* Tm3PbC (No. 221): r2SCAN cell volume (Z = 1) 110.9 Å³
* stannite CZGeSe: r2SCAN cell volume (Z = 2) 348.3 Å³
* CaSc3Zn4 (No. 123): r2SCAN cell volume (8 atoms) 157.2 Å³, volume per atom 19.65 Å³
* CeCoSi (P4/nmm): PBEsol cell volume (Z = 2) 104.3 Å³
* Al2PAs (No. 122): B3PW91 cell volume 347.6 Å³, number of formula units Z 4
* V4Mn (R-3m): r2SCAN cell volume (hexagonal axes) 188.3 Å³, number of formula units Z 3
* RbLiNb2O6 (No. 146): MACE-MPA-0 (machine-learned potential) cell volume (hexagonal axes) 508.8 Å³, number of formula units Z 3
* CdZn3Se3Te (No. 44): PBEsol cell volume (32 atoms) 805.0 Å³
* half-Heusler MnPdSb: r2SCAN cell volume 239.3 Å³, number of atoms in the cell 12
* NaLaHf2O6 (No. 123): SevenNet-l3i5 (machine-learned potential) cell volume (Z = 1) 138.3 Å³
* Cs3HgMn2Cl9 (No. 166): r2SCAN+U+rVV10 cell volume (hexagonal axes) 1265 Å³, number of atoms in the cell 45
* KF·4H2O (No. 14): r2SCAN+rVV10 cell volume 572.9 Å³, number of atoms in the cell 56
* Cd2Mg3ZnTe6 (No. 1): PBEsol cell volume (Z = 1) 391.7 Å³
* RhZn6GaSb8 (No. 1): r2SCAN+rVV10 cell volume (Z = 1) 380.0 Å³
* NiCoF6 (No. 2): r2SCAN+U cell volume (8 atoms) 90.40 Å³
* B2 MgAu (No. 221): r2SCAN cell volume (2 atoms) 35.00 Å³
* ScGa2N3 (No. 44): PBEsol cell volume (12 atoms) 147.5 Å³, volume per atom 12.29 Å³
* lithium gallium diselenide (No. 122): r2SCAN cell volume 373.6 Å³, number of formula units Z 4
* ScMnGe (P-62m): AM05 cell volume 142.1 Å³, number of formula units Z 3
* BiAl3Te6 (No. 163): r2SCAN cell volume 910.8 Å³, number of formula units Z 2
* Sr4VO6 (No. 139): HSE06 cell volume 323.4 Å³, number of formula units Z 2, volume per atom 14.70 Å³
* Ir5Pd (No. 123): PBEsol cell volume 84.79 Å³, number of atoms in the cell 6
* Li5Al3Se6Br2 (No. 217): r2SCAN+rVV10 cell volume 1477 Å³, number of atoms in the cell 64
* CdI (No. 12): r2SCAN+D4 cell volume (8 atoms) 312.7 Å³